In2RuO5 (P-3c1) was studied in r2SCAN meta-GGA, where its D(EF) equals 0.079 per eV per atom.